Simulation summary

When YS (Fm-3m) is measured, a = 5.466 Å (NaCl type) and the density is 4.92 g/cm³ (cubic). Within GGA-PBEsol, rock-salt yttrium monosulfide in Fm-3m, No. 225 is found to have a unit-cell edge length a of 5.456 angstrom, a mass density of 4.947 g/cm^3, a mean distance to the closest neighbouring atom of 2.728 angstrom and a mean bond length at the S site for 6-fold coordination of 2.728 angstrom.